{"compound": "Ti3TaN", "space_group": "C2/m", "method": "r2SCAN", "R(450 nm) [%]": 48, "R(550 nm) [%]": 53, "R(633 nm) [%]": 56, "R(650 nm) [%]": 57}
{"compound": "Ga2 La5 Sn5", "space_group": "C2/m", "method": "r2SCAN", "R(450 nm) [%]": 48, "R(550 nm) [%]": 50, "R(633 nm) [%]": 52, "R(650 nm) [%]": 52}
{"compound": "Nb3 Pt2 Rh3", "space_group": "Pmmm", "method": "r2SCAN", "R(450 nm) [%]": 62, "R(550 nm) [%]": 65, "R(633 nm) [%]": 65, "R(650 nm) [%]": 66}
{"compound": "Ni1 O6 Pt2", "space_group": "P-31m", "method": "r²SCAN+U", "R(450 nm) [%]": 27, "R(550 nm) [%]": 22, "R(633 nm) [%]": 19, "R(650 nm) [%]": 21}
{"compound": "MoGa5", "space_group": "R-3c", "method": "r2SCAN", "R(450 nm) [%]": 55, "R(550 nm) [%]": 53, "R(633 nm) [%]": 54, "R(650 nm) [%]": 54}
{"compound": "Al3 Si2 Y3 Zn1", "space_group": "P-62m", "method": "r2SCAN", "R(450 nm) [%]": 57, "R(550 nm) [%]": 55, "R(633 nm) [%]": 57, "R(650 nm) [%]": 57}
{"compound": "ordered Zr0.75Ti0.25Ru", "space_group": "Pmmm", "method": "r2SCAN", "R(450 nm) [%]": 52, "R(550 nm) [%]": 53, "R(633 nm) [%]": 54, "R(650 nm) [%]": 54}
{"compound": "Ir1 Mn2 Si1", "space_group": "I-4m2", "method": "r2SCAN", "R(450 nm) [%]": 52, "R(550 nm) [%]": 53, "R(633 nm) [%]": 51, "R(650 nm) [%]": 51}
{"compound": "CaIn", "space_group": "Cmmm", "method": "r2SCAN", "R(450 nm) [%]": 57, "R(550 nm) [%]": 56, "R(633 nm) [%]": 62, "R(650 nm) [%]": 63}
{"compound": "Ge2 La2 Tl1", "space_group": "P4/mbm", "method": "r2SCAN", "R(450 nm) [%]": 50, "R(550 nm) [%]": 51, "R(633 nm) [%]": 54, "R(650 nm) [%]": 54}
{"compound": "C4 N1 O3 Ti8", "space_group": "R-3m", "method": "r2SCAN", "R(450 nm) [%]": 29, "R(550 nm) [%]": 40, "R(633 nm) [%]": 57, "R(650 nm) [%]": 60}
{"compound": "Ba2InGa2Sb4", "space_group": "C2/m", "method": "r²SCAN+rVV10", "R(450 nm) [%]": 48, "R(550 nm) [%]": 47, "R(633 nm) [%]": 45, "R(650 nm) [%]": 44}
{"compound": "LaMg14Al", "space_group": "Amm2", "method": "r2SCAN", "R(450 nm) [%]": 84, "R(550 nm) [%]": 82, "R(633 nm) [%]": 82, "R(650 nm) [%]": 82}
{"compound": "YScSeS", "space_group": "R3m", "method": "r2SCAN", "R(450 nm) [%]": 29, "R(550 nm) [%]": 48, "R(633 nm) [%]": 63, "R(650 nm) [%]": 63}
{"compound": "Mg2 Sr1 Y1", "space_group": "P4/mmm", "method": "r2SCAN", "R(450 nm) [%]": 52, "R(550 nm) [%]": 45, "R(633 nm) [%]": 51, "R(650 nm) [%]": 53}
{"compound": "Gd1 Rh2 Si2", "space_group": "I4/mmm", "method": "r2SCAN", "R(450 nm) [%]": 42, "R(550 nm) [%]": 53, "R(633 nm) [%]": 54, "R(650 nm) [%]": 56}
{"compound": "RhIrP6", "space_group": "C2/m", "method": "r2SCAN", "R(450 nm) [%]": 45, "R(550 nm) [%]": 41, "R(633 nm) [%]": 39, "R(650 nm) [%]": 38}
{"compound": "Ti2Pd9Sb", "space_group": "P4/mmm", "method": "r2SCAN", "R(450 nm) [%]": 61, "R(550 nm) [%]": 65, "R(633 nm) [%]": 65, "R(650 nm) [%]": 64}
{"compound": "Sc2Zn", "space_group": "Pnma", "method": "r2SCAN", "R(450 nm) [%]": 51, "R(550 nm) [%]": 49, "R(633 nm) [%]": 53, "R(650 nm) [%]": 55}
{"compound": "Bi3 Ge1 Pt2", "space_group": "Pm", "method": "r²SCAN+rVV10", "R(450 nm) [%]": 63, "R(550 nm) [%]": 62, "R(633 nm) [%]": 60, "R(650 nm) [%]": 61}
{"compound": "NbVSn", "space_group": "I4mm", "method": "r2SCAN", "R(450 nm) [%]": 53, "R(550 nm) [%]": 55, "R(633 nm) [%]": 55, "R(650 nm) [%]": 56}
{"compound": "Cu2 In7 Sr3", "space_group": "R-3m", "method": "r2SCAN", "R(450 nm) [%]": 60, "R(550 nm) [%]": 64, "R(633 nm) [%]": 66, "R(650 nm) [%]": 67}
{"compound": "CuSbF6", "space_group": "P-31c", "method": "r2SCAN", "R(450 nm) [%]": 0.0, "R(550 nm) [%]": 25, "R(633 nm) [%]": 47, "R(650 nm) [%]": 42}
{"compound": "Ba3 Rh4 Sn4", "space_group": "I-43m", "method": "r2SCAN", "R(450 nm) [%]": 44, "R(550 nm) [%]": 47, "R(633 nm) [%]": 44, "R(650 nm) [%]": 44}
{"compound": "Ir1 Si3 Sr1", "space_group": "I4mm", "method": "r2SCAN", "R(450 nm) [%]": 43, "R(550 nm) [%]": 55, "R(633 nm) [%]": 63, "R(650 nm) [%]": 64}
{"compound": "BaRhBiSb", "space_group": "P4/nmm", "method": "r²SCAN+rVV10", "R(450 nm) [%]": 41, "R(550 nm) [%]": 42, "R(633 nm) [%]": 57, "R(650 nm) [%]": 59}
{"compound": "TiMnNiGa", "space_group": "F-43m", "method": "r2SCAN", "R(450 nm) [%]": 53, "R(550 nm) [%]": 52, "R(633 nm) [%]": 56, "R(650 nm) [%]": 56}
{"compound": "Nb2 Pd9 Zr1", "space_group": "I4/mmm", "method": "r2SCAN", "R(450 nm) [%]": 59, "R(550 nm) [%]": 54, "R(633 nm) [%]": 54, "R(650 nm) [%]": 54}
{"compound": "Au3 Cu1", "space_group": "I4/mmm", "method": "r2SCAN", "R(450 nm) [%]": 47, "R(550 nm) [%]": 59, "R(633 nm) [%]": 71, "R(650 nm) [%]": 74}
{"compound": "Ag2CdIn2", "space_group": "C2/m", "method": "r2SCAN", "R(450 nm) [%]": 80, "R(550 nm) [%]": 79, "R(633 nm) [%]": 75, "R(650 nm) [%]": 74}
{"compound": "Pt2 Sn1 Tl1", "space_group": "Pmmn", "method": "r2SCAN", "R(450 nm) [%]": 50, "R(550 nm) [%]": 58, "R(633 nm) [%]": 60, "R(650 nm) [%]": 60}
{"compound": "In3 N1 O3", "space_group": "Ima2", "method": "r2SCAN", "R(450 nm) [%]": 17, "R(550 nm) [%]": 17, "R(633 nm) [%]": 16, "R(650 nm) [%]": 16}